Calculated properties

Ag3Cd2O6Pu in C2/m by r2SCAN+U → absolute value of the spin moment μS at the Pu site (SOC included) 2.67 Bohr magnetons
Ag2O9Ti4 in C2/m, mobile electrons by r2SCAN + SOC → Seebeck coefficient S at T = 300 K and doping concentration 1e+18 cm⁻³ -662 uV/K, Seebeck coefficient S at T = 300 K and doping concentration 1e+19 cm⁻³ -463 uV/K, Seebeck coefficient S at T = 300 K and doping concentration 1e+20 cm⁻³ -263 uV/K, Seebeck coefficient S at T = 300 K and doping concentration 1e+21 cm⁻³ -44 uV/K
S4SrY2 in Cmcm, Zr-on-Y substitution by r2SCAN+rVV10 with HSE06 band edges (remark: further charges may be stable) → no. of unpaired electrons for defect charge +1 0.00, no. of unpaired electrons for defect charge 0 1
AgYb in Pnma by r2SCAN meta-GGA → VLT (10 nm film) 37 %, width of the hyperbolic frequency range 0.00 eV, average imaginary part of the interband relative permittivity (800–2500 nm) 49
Y6AsP3Se2 in C2/m by r2SCAN meta-GGA → DOS(EF) 0.28 per eV per atom
C12H20N2NiO12 in P-1 by r2SCAN+U+rVV10 → size of the Ni NMR quadrupolar coupling CQ 10.2 MHz, highest Ni NQR frequency 5.31 MHz
AgAlSe4Si in I-4 by r2SCAN and r2SCAN+rVV10 → optical dielectric constant 6.35, lattice contribution to the static dielectric constant 2.21, index of refraction (n) 2.52, birefringence Δn 0.046, reflectance R (hν < Eg) 0.187, electronic part of the polarisability (αel) 25.9 Å³ per formula unit
LiYOSe in P4/nmm by r2SCAN meta-GGA → V/N 16.9 Å^3/atom
AlCu4Li in C2/m by r2SCAN meta-GGA → DOS near EF (about ±0.2 eV) 0.279 states/eV per atom
AuO32Ti15 in P-1 by r2SCAN meta-GGA → formation energy per atom -3.08 eV per atom
interface between ZrRu and AlGaSb2(001) by r2SCAN with HSE06 band edges (remark: this method failed its lab check) → n-type barrier height 0.54 eV, p-type barrier height 0.31 eV
AlTaO4 in I41md, interstitial Ta by r2SCAN with HSE06 band edges (remark: further charges may be stable) → no. of unpaired electrons for defect charge +5 0.00, no. of unpaired electrons for defect charge +4 1, no. of unpaired electrons for defect charge +2 1, no. of unpaired electrons for defect charge +1 0.00, no. of unpaired electrons for defect charge 0 1, no. of unpaired electrons for defect charge -1 0.00
Heusler Ba2HgSn by r2SCAN meta-GGA → energy offset between the first and second valence bands 0.52 eV
Ba3WO6 in P-1 by r2SCAN meta-GGA → high-frequency edge of the phonon DOS 797 cm-1, frequency of the uppermost LO branch as q → 0 797 cm-1, DOS-weighted average phonon frequency ωav 272 cm-1, θD (from mean phonon frequency) 521 K, largest phonon band gap 93 cm-1, zero-point energy (ZPE) 50.5 meV atom⁻¹
wurtzite GaN in P63mc, In on Ga's site next to interstitial Ga by r2SCAN meta-GGA → charge-state transition level (3+/+) referenced to the VBM 1.43 eV
amorphous Mg55Si36Ti9 oxide by a learned potential → density ρ 2.814 g/cm³, atomic number density ρ0 81.423 atoms/nm³, average cation coordination 4.596